DFT results

Crystal & Space group & Case & Functional & Remark & Result \\
\hline
C18H12N2NiO4 & C2/m, No. 12 & - & r2SCAN+rVV10 & - & hole effective mass along the b axis 29 mₑ; hole effective mass m_h* at 8° from [001] 39 mₑ \\
Er2O2(CN2) & P-3m1, No. 164 & - & DFT (r2SCAN) & - & centroid of the Er-projected phonon DOS 146 cm^-1; centroid of the C-projected phonon DOS 859 cm^-1; centroid of the O-projected phonon DOS 465 cm^-1; centroid of the N-projected phonon DOS 562 cm^-1 \\
CaSb2SnO6 & R3 & - & DFT (LDA) & - & conduction-band effective mass 0.93 mₑ \\
(11-20) ordered Ga0.25Al0.75P0.75As0.25 surface & P3m1, No. 156 & thickness t = 9.7 Å & DFT (r2SCAN) & - & γ_surf 0.85 J m⁻² \\
Al2TiCl8 & P21/c & - & r2SCAN+U+rVV10 shifted to the HSE06 gap & - & direct absorption onset at α = 1 μm⁻¹ 4.59 eV; computed excess of the optical onset over the energy gap 1.42 eV; direct absorption onset at α = 10 μm⁻¹ 6.55 eV; absorption coefficient at 589 nm from direct transitions 0.00 per μm; η_max of an ideal 0.5 μm thick solar cell (direct transitions only) 0.0 % \\
Cd7ZnTe8 & F-43m & Cd on Zn's site, in the growth that favours it most & r2SCAN+rVV10 with HSE06 band edges & Its formation energy is below zero at every Fermi level, so either the crystal takes up this defect in bulk, or a competing phase that would limit it isn't listed & formation energy with the Fermi level at midgap -0.13 eV \\
MgMnS2 & R3m & - & r2SCAN and HSE06 & - & largest ω_LO among the polar modes 405 cm^-1 \\
SrPt6B4 & P-3m1, No. 164 & - & DFT (r2SCAN) & - & interband ε_2 at 0.5 eV 24; interband ε_2 at 0.75 eV 12; interband ε_2 at 1 eV 11; interband ε_2 at 1.25 eV 13; interband ε_2 at 1.5 eV 15; interband ε_2 at 2 eV 17 \\